{"formula": "In3Al3P2As4", "sg": "P3m1, no. 156", "xc": "r2SCAN", "hole effective mass (harmonic mean over directions) [m_0]": 0.215}